Computed values

Compound & Symmetry & Method & Result \\
\hline
S-phase MgCuAl$_2$ & - & r2SCAN & plasma energy 6.5 eV; root mean square Fermi speed 1.01 ×10⁶ m/s; coupling weighted logarithmic mean phonon energy 24 meV; coupling weighted root mean square phonon energy 29 meV; lambda times mean square phonon energy 210 meV²; phonon energy below which half of lambda lies 29 meV \\
orthorhombic SmNi₄Si & Cmmm & r2SCAN & plasma energy 4.4 eV; root mean square Fermi speed 0.40 ×10⁶ m/s; states of both spins at Fermi level 0.62 per eV per atom; electron phonon coupling lambda 0.29; transport electron phonon coupling 0.30; phonon energy below which half of the transport coupling lies 19 meV \\
C15 YIr$_2$ & - & PBEsol with spin–orbit coupling & plasma energy 2.0 eV; root mean square Fermi speed 0.16 ×10⁶ m/s; coupling weighted logarithmic mean phonon energy 12 meV; coupling weighted root mean square phonon energy 14 meV; lambda times mean square phonon energy 140 meV²; phonon energy below which half of lambda lies 11 meV \\
PtCu3 & Pm-3m & PBEsol with spin–orbit coupling & plasma energy 6.3 eV; root mean square Fermi speed 0.58 ×10⁶ m/s; states of both spins at Fermi level 0.55 per eV per atom; electron phonon coupling lambda 0.17; transport electron phonon coupling 0.17; phonon energy below which half of the transport coupling lies 16 meV \\
tetragonal Ba$_4$Nb$_3$O$_{10}$ & #139 & r2SCAN & plasma energy 3.5 eV; root mean square Fermi speed 0.52 ×10⁶ m/s; coupling weighted logarithmic mean phonon energy 33 meV; coupling weighted root mean square phonon energy 44 meV; lambda times mean square phonon energy 450 meV²; phonon energy below which half of lambda lies 42 meV \\
HoNiAl & P-62m & r2SCAN & plasma energy 4.1 eV; root mean square Fermi speed 0.38 ×10⁶ m/s; coupling weighted logarithmic mean phonon energy 13 meV; coupling weighted root mean square phonon energy 18 meV; lambda times mean square phonon energy 180 meV²; phonon energy below which half of lambda lies 12 meV \\
tetragonal La$_7$Ni$_{16}$ & #121 & r2SCAN & plasma energy 1.8 eV; root mean square Fermi speed 0.18 ×10⁶ m/s; states of both spins at Fermi level 0.64 per eV per atom; electron phonon coupling lambda 0.42; transport electron phonon coupling 0.43; phonon energy below which half of the transport coupling lies 11 meV \\
LaPdSb2 & P4/nmm & PBEsol with spin–orbit coupling & plasma energy 3.5 eV; root mean square Fermi speed 0.39 ×10⁶ m/s; coupling weighted logarithmic mean phonon energy 4.9 meV; coupling weighted root mean square phonon energy 8.1 meV; lambda times mean square phonon energy 98 meV²; phonon energy below which half of lambda lies 3.7 meV \\
orthorhombic Y$_4$ZnTe$_3$ & #65 & PBEsol with spin–orbit coupling & plasma energy 2.5 eV; root mean square Fermi speed 0.42 ×10⁶ m/s; coupling weighted logarithmic mean phonon energy 12 meV; coupling weighted root mean square phonon energy 14 meV; lambda times mean square phonon energy 45 meV²; phonon energy below which half of lambda lies 13 meV \\
tetragonal Co$_2$FeAl & #123 & PBEsol & plasma energy (carriers by spin, majority) 4.5 eV; states at Fermi level (carriers by spin, majority) 0.19 per eV per atom; electron phonon coupling lambda (carriers by spin, majority) 0.13; transport electron phonon coupling (carriers by spin, majority) 0.13; plasma energy (carriers by spin, minority) 1.6 eV; states at Fermi level (carriers by spin, minority) 0.069 per eV per atom \\
CaC2-type LuC2 & I4/mmm & r2SCAN & plasma energy 7.4 eV; root mean square Fermi speed 1.10 ×10⁶ m/s; states of both spins at Fermi level 0.22 per eV per atom; electron phonon coupling lambda 0.61; transport electron phonon coupling 0.74; phonon energy below which half of the transport coupling lies 11 meV \\
α-MoSi2 & I4/mmm & r2SCAN & plasma energy 2.3 eV; root mean square Fermi speed 0.63 ×10⁶ m/s; states of both spins at Fermi level 0.07 per eV per atom; electron phonon coupling lambda 0.08; transport electron phonon coupling 0.08; phonon energy below which half of the transport coupling lies 35 meV \\
W2C & P-31m & r2SCAN & plasma energy 5.1 eV; root mean square Fermi speed 0.48 ×10⁶ m/s; coupling weighted logarithmic mean phonon energy 16 meV; coupling weighted root mean square phonon energy 30 meV; lambda times mean square phonon energy 1000 meV²; phonon energy below which half of lambda lies 14 meV \\
orthorhombic Y$_4$Sb$_3$Te & #47 & r2SCAN & plasma energy (a) 3.5 eV; plasma energy (b) 3.5 eV; plasma energy (c) 3.4 eV \\
half-Heusler CaAuBi & - & PBEsol with spin–orbit coupling & plasma energy 1.9 eV; root mean square Fermi speed 0.62 ×10⁶ m/s; coupling weighted logarithmic mean phonon energy 9.3 meV; coupling weighted root mean square phonon energy 12 meV; lambda times mean square phonon energy 12 meV²; phonon energy below which half of lambda lies 11 meV \\
NiCu2Zn & P4/mmm & r2SCAN & plasma energy (a) 6.6 eV; plasma energy (c) 4.5 eV \\
Pd5AlSi & P4/mmm & r2SCAN & plasma energy 5.2 eV; root mean square Fermi speed 0.78 ×10⁶ m/s; states of both spins at Fermi level 0.25 per eV per atom; electron phonon coupling lambda 0.27; transport electron phonon coupling 0.29; phonon energy below which half of the transport coupling lies 9.5 meV \\
Ti2AlC & R-3m & r2SCAN & plasma energy 3.7 eV; root mean square Fermi speed 0.50 ×10⁶ m/s; coupling weighted logarithmic mean phonon energy 32 meV; coupling weighted root mean square phonon energy 41 meV; lambda times mean square phonon energy 320 meV²; phonon energy below which half of lambda lies 32 meV \\
rhombohedral Sb$_2$AsTe & #166 & PBEsol with spin–orbit coupling & plasma energy 9.0 eV; root mean square Fermi speed 1.17 ×10⁶ m/s; coupling weighted logarithmic mean phonon energy 7.8 meV; coupling weighted root mean square phonon energy 10 meV; lambda times mean square phonon energy 110 meV²; phonon energy below which half of lambda lies 9.5 meV \\
V2AlC MAX phase & P63/mmc & r2SCAN & plasma energy (a) 4.8 eV; plasma energy (c) 2.3 eV \\